Computed values

tetragonal Al4Au3MgBa2 (P-4m2) was studied in r2SCAN, where its number of electrons in occupied 5p states per Ba atom equals 6.0, its occupied Ba 5p band center relative to the Fermi level equals -13.28 eV, its number of electrons in occupied 5d states per Au atom equals 9.6, its occupied Au 5d band center relative to the Fermi level equals -5.03 eV, its number of electrons in occupied 3p states per Al atom equals 2.6 and its occupied Al 3p band center relative to the Fermi level equals -2.36 eV.
Within r2SCAN, tetragonal PdCo2Zr2Hf5 (P4/mbm) is found to have a number of electrons in occupied 4d states per Pd atom of 9.2 and an occupied Pd 4d band center relative to the Fermi level of -4.10 eV.
Within r2SCAN, hexagonal Al3PtSc3Ge2 (P-62m) is found to have a calculated E_gap with SO coupling of 0.00 eV.
Within PBEsol, cubic TlSm(110) surface (Pm-3m) (11.0 Å thick layer) is found to have a D(E) averaged from about 0.2 eV below to about 0.2 eV above E_F of 5.439 states/eV per atom, a spin polarisation near the Fermi level of 87.17 % and a largest on-site spin moment of 5.832 μ_B.
LiCuSbO4 (Imma) was studied in r2SCAN+U, where its E_f equals -1.59 eV/atom.
Within isotropic Eliashberg theory in r2SCAN, hexagonal InSc2S (P63/mmc) is found to have a superconducting T_c within the isotropic approximation to Eliashberg theory of 0.0 K.
Within r2SCAN, tetragonal Ga2ZnCa5 (I4/mcm) is found to have a magnetic moment at the Zn site of 0.27 μ_B.
Within r2SCAN, Tl2U3NpO12 (R-3m) is found to have a μ_0M of 0.097 T.